DFT results

formula	space group	functional	result
IrNiSi4	R-3m	DFT-PBEsol	unit cell volume (hexagonal axes) 255.4 Å³; number of atoms in the cell 18
InGaSb2	No. 8	PET-OMat-S (machine-learned potential)	cell volume 211.1 Å³; number of formula units Z 2
SrAg5	No. 216	HISS	unit-cell volume (Z = 4) 518.4 Å³; volume per atom 21.60 Å³
La4SbO4Cl2	No. 139	r2SCAN+rVV10	cell volume V 460.2 Å³; number of atoms in the cell 22
2H-PbI2	-	PBE+D3(BJ)	cell volume V 125.5 Å³; number of formula units Z 1
FeZn6Ga6	No. 12	DFT-r2SCAN	volume of the unit cell 400.5 Å³; number of atoms in the cell 26
AgCuS	No. 62	DFT-r2SCAN	unit cell volume 195.8 Å³; number of atoms in the cell 12
ordered Ni2Ge0.5Si0.5	No. 123	DFT-PBEsol	unit cell volume 75.75 Å³; number of atoms in the cell 6